Simulation summary

At the r2SCAN+rVV10 level, C$_{12}$H$_{16}$Br$_2$CuN$_4$O$_4$ (P2$_1$/c) shows an energy above the hull (EAH) of 173 meV atom⁻¹, a cohesive energy of 4.66 eV per atom and a crystal density of 2.05 g/cm3.
At the r2SCAN+U level, cobalt pyrovanadate (Co$_2$V$_2$O$_7$) (P2$_1$/c) shows an energy above the hull (EAH) of 0.0 meV atom⁻¹ and a crystal density of 4.28 g/cm3.
According to r2SCAN, ZnSrF$_6$ (P$\bar{1}$) has an energy above the hull (EAH) of 93 meV atom⁻¹, a cohesive energy of 3.55 eV per atom and a crystal density of 4.24 g/cm3.
According to r2SCAN+rVV10, Ba$_2$AsS$_3$Br (Pnma) has an energy above the hull (EAH) of 0.0 meV atom⁻¹, a cohesive energy of 4.38 eV per atom and a crystal density of 4.37 g/cm3.
According to r2SCAN, BaDyIO6 (P312) (remark: 4f levels left out) has an energy above the hull (EAH) of 0.0 meV atom⁻¹, a crystal density of 5.72 g/cm3 and a ΔE$_f$ with SOC of -2.067 eV per atom.
At the r2SCAN level, ZnAgPuAs$_2$ (P3m1) shows an energy above the hull (EAH) of 23 meV atom⁻¹, a cohesive energy of 3.31 eV per atom, a crystal density of 8.69 g/cm3 and a ΔE$_f$ with SOC of -0.631 eV per atom.
At the r2SCAN+U level, CoMgF$_5$ (C2/c) shows an energy above the hull (EAH) of 37 meV atom⁻¹ and a crystal density of 3.54 g/cm3.
At the r2SCAN+U level, PuAgNaI$_6$ (P312) shows an energy above the hull (EAH) of 68 meV atom⁻¹ and a crystal density of 5.24 g/cm3.
At the r2SCAN+rVV10 level, TaRb$_2$Br$_6$ (Fm$\bar{3}$m) shows an energy above the hull (EAH) of 0.0 meV atom⁻¹, a cohesive energy of 3.61 eV per atom and a crystal density of 4.80 g/cm3.
According to r2SCAN+rVV10, C$_{15}$H$_{17}$NO (P2$_1$) has an energy above the hull (EAH) of 217 meV atom⁻¹, a cohesive energy of 4.83 eV per atom and a crystal density of 1.27 g/cm3.
According to r2SCAN, PdSi$_{64}$ (P$\bar{4}$3m) has an energy above the hull (EAH) of 27 meV atom⁻¹, a cohesive energy of 4.65 eV per atom and a crystal density of 2.43 g/cm3.
According to r2SCAN, sodium perruthenate (NaRuO$_4$) (I4$_1$/a) has an energy above the hull (EAH) of 11 meV atom⁻¹, a cohesive energy of 4.29 eV per atom and a crystal density of 3.88 g/cm3.
According to r2SCAN+rVV10, PtIBr$_3$ (Cc) has an energy above the hull (EAH) of 29 meV atom⁻¹, a cohesive energy of 2.66 eV per atom, a crystal density of 6.28 g/cm3 and a ΔE$_f$ with SOC of -0.254 eV per atom.
At the r2SCAN level, Cr$_2$MnSe$_4$ (Fd$\bar{3}$m) shows an energy above the hull (EAH) of 0.0 meV atom⁻¹, a cohesive energy of 3.80 eV per atom and a crystal density of 5.21 g/cm3.
According to r2SCAN+rVV10, Ba4HfP4 (P-43n) has an energy above the hull (EAH) of 0.0 meV atom⁻¹, a cohesive energy of 4.64 eV per atom, a crystal density of 4.79 g/cm3 and a ΔE$_f$ with SOC of -1.336 eV per atom.
According to r2SCAN, Fe$_2$RaS$_4$ (I4/m) has an energy above the hull (EAH) of 0.0 meV atom⁻¹, a cohesive energy of 4.39 eV per atom, a crystal density of 4.67 g/cm3 and a ΔE$_f$ with SOC of -1.158 eV per atom.